Calculated properties

r2SCAN meta-GGA predicts that CsBa2PdH5 [I4/mcm] has a net moment of 0.00 μB/formula unit.
r2SCAN meta-GGA predicts that Sr2CoTl2O6 [Cmce] (remark: another spin order may be lower) has a magnetic moment of 2.84 μB per formula unit.